Computed values

Formula	Symmetry	Method	Result
L12 FeNi3	Pm-3m	r2SCAN	unit cell volume 43.40 Å³; number of atoms in the cell 4
HoOs$_{2}$Sn$_{2}$	I4/mmm, #139	PBEsol	unit cell volume (10 atoms) 210.9 Å³